DFT results

Crystal; Symmetry; Theory; Remark; Result
Pd3S8; R-3, No. 148; r2SCAN+rVV10; -; cell volume V (hexagonal axes, 33 atoms) 594.7 Å³
CdZnO2; P-4m2, No. 115; DFT-PBEsol; -; "cell volume V 55.58 Å³; number of atoms in the cell 4; volume per atom 13.89 Å³"
Ca2Rh4Sb3As; P-4m2; DFT-r2SCAN; -; "unit-cell volume 205.0 Å³; number of atoms in the cell 10"
WMo3C4; Pmm2; MACE-MPA-0 (machine-learned potential); -; "conventional cell volume 82.32 Å³; number of formula units Z 1; volume per atom 10.29 Å³"
vacancy-ordered double perovskite K2TiCl6; -; DFT-r2SCAN; -; unit-cell volume (36 atoms) 939.2 Å³
ZrGeSeTe3; Cmc21; rVV10; -; "unit-cell volume (Z = 4) 721.7 Å³; volume per atom 30.07 Å³"
MgLaNi2Bi2; P-3m1, No. 164; mBEEF; -; volume of the unit cell (6 atoms) 126.7 Å³
MnFeRh4Ga2; P4/mmm, No. 123; DFT-r2SCAN; -; cell volume (Z = 1) 108.2 Å³
BaMg2Bi2; P-3m1, No. 164; DFT-r2SCAN; -; "cell volume 171.2 Å³; number of formula units Z 1"
InAl5N4P2; P3m1, No. 156; DFT-PBEsol; -; "unit cell volume 165.9 Å³; number of atoms in the cell 12"
Ba6S5Te; C2/m, No. 12; DFT-r2SCAN; -; "unit cell volume (Z = 2) 837.5 Å³; volume per atom 34.90 Å³"
Mg2SiO4; P-3m1, No. 164; vdW-DF2; -; "volume of the conventional unit cell 153.7 Å³; number of atoms in the cell 14"
MgPtCuIn; F-43m, No. 216; DFT-r2SCAN; -; unit-cell volume (16 atoms) 259.7 Å³
TaIr2; Cmmm, No. 65; DFT-r2SCAN; -; volume of the conventional unit cell (Z = 4) 183.5 Å³
SnSi3; Fmm2, No. 42; DFT-PBE; -; "unit cell volume 404.8 Å³; number of formula units Z 4"
TiHfZr7; P-6m2, No. 187; AM05; -; unit cell volume (Z = 1) 193.9 Å³
Ta3Ni2C3; I4/mmm, No. 139; DFT-r2SCAN; -; "volume of the unit cell (Z = 2) 179.2 Å³; volume per atom 11.20 Å³"
Ti2VB6; R-3m, No. 166; DFT-PBEsol; -; unit cell volume (hexagonal axes, 27 atoms) 219.4 Å³
211 MAX phase Zr2CAl; -; DFT-PBEsol; -; "volume of the conventional unit cell 136.1 Å³; number of formula units Z 2"
Ti6GaAl; P-6m2, No. 187; DFT-PBE; -; "unit cell volume 132.2 Å³; number of formula units Z 1"
GaAlAs2; Pmc21, No. 26; DFT-r2SCAN; -; "cell volume V 182.6 Å³; number of atoms in the cell 8"
Ba2SrWO6; C2/m, No. 12; PET-OMat-S (machine-learned potential); -; "conventional cell volume (20 atoms) 330.0 Å³; volume per atom 16.50 Å³"
PdAuPtSn2; P3m1; BLYP; -; unit cell volume (5 atoms) 109.6 Å³
Mg8SbAs3N2; Amm2, No. 38; DFT-r2SCAN; -; "volume of the unit cell 487.1 Å³; number of atoms in the cell 28"
CrWN2; Pmm2, No. 25; DFT-r2SCAN; doubtful; "cell volume V 36.85 Å³; number of atoms in the cell 4"
SiN; Pnnm, No. 58; WC; -; "unit cell volume 100.9 Å³; number of atoms in the cell 8"
CoNi2Cu; Cmmm; DFT (LDA); -; "volume of the conventional unit cell (Z = 2) 81.95 Å³; volume per atom 10.24 Å³"
Pd5Si2; C2/c; MACE-MPA-0 (machine-learned potential); -; unit cell volume (Z = 4) 418.9 Å³
Hf4Rh4Sb3As; P-43m, No. 215; DFT-HSE06; -; "cell volume V 236.0 Å³; number of formula units Z 1; volume per atom 19.66 Å³"
MgGa2S4; R3m, No. 160; optB88-vdW; -; volume of the unit cell (hexagonal axes, 42 atoms) 854.7 Å³
rhombohedral LaAlO3; R-3c; DFT-r2SCAN; -; "volume of the conventional unit cell (hexagonal axes, 30 atoms) 327.1 Å³; volume per atom 10.90 Å³"
KIn2Sn3; P-3m1; r2SCAN+rVV10; -; unit cell volume (Z = 1) 178.4 Å³